Cs₂NaCaF₆ (space group Fm3̄m) | DFT-r2SCAN | L*: 17 | CIE a*: -2 | color parameter b*: -5 | C*ab: 5
Sr₂Cu₅Ga₄ (space group Fmmm) | DFT-r2SCAN | L*: 81 | CIE a*: 0.00 | color parameter b*: 5 | C*ab: 5